With PET-OMat-S (machine-learned potential), we obtain for AlCoB in P4/nmm a unit cell volume (Z = 2) of 62.00 Å³.